Computed values

| formula | symmetry | system | theory | E<sub>m</sub> [eV] |
|---|---|---|---|---|
| Ba<sub>3</sub>Sr<sub>3</sub>As<sub>2</sub>P<sub>4</sub> | P-62m | Ba vacancy migration, ion charge: 2, path: the easiest | HSE06 on a learned potential's paths | 1.13 |